First-principles data

r2SCAN+rVV10 gives monoclinic LaBi5O9 (Cm, No. 8) (remark: has imaginary modes; without LO-TO splitting) a top zone-centre optical mode of 611 cm⁻¹.
r2SCAN predicts that hexagonal MgNi6Si6 (P6/mmm, No. 191) (remark: has imaginary modes; without LO-TO splitting) has a top zone-centre optical mode of 492 cm⁻¹.
r2SCAN gives monoclinic Cu2SnSTeSe (P2_1, No. 4) (remark: without LO-TO splitting) a top zone-centre optical mode of 278 cm⁻¹.
PBEsol predicts that rhombohedral ordered Hg0.4Zn0.6Se0.8Te0.2 (R3m, No. 160) (remark: without LO-TO splitting) has a top zone-centre optical mode of 225 cm⁻¹.
PBEsol gives monoclinic Cu2CdSiSTe3 (Cm, No. 8) (remark: without LO-TO splitting) a top zone-centre optical mode of 428 cm⁻¹.
LDA gives tetragonal Ti2Ir2BiSb (P-4m2, No. 115) (lattice parameters set to Hf2Ir2BiSb values) (remark: without LO-TO splitting) a top zone-centre optical mode of 240 cm⁻¹.
HSE12s gives tetragonal Mg4RhAu (P4/mmm, No. 123) (remark: without LO-TO splitting) a top zone-centre optical mode of 347 cm⁻¹.
optB88-vdW predicts that AuAl (Pm-3m) (remark: without LO-TO splitting) has a top zone-centre optical mode of 127 cm⁻¹.